{"compound": "MgNiGe3", "space_group": "Cmmm", "method": "r²SCAN", "E_hull [meV atom⁻¹]": 126, "atomization energy per atom [eV atom⁻¹]": 3.69, "DOS(E_F) [per eV per atom]": 0.26, "γ_bare [mJ/(mol K²)]": 3.05, "calculated density [g/cm3]": 5.80}
{"compound": "B12O15N2", "space_group": "R32", "method": "r2SCAN, quasi-harmonic to first order, at constant pressure, with the electrons' part, if any", "r2SCAN isobaric heat capacity at 300 K [J/(mol K)]": 348}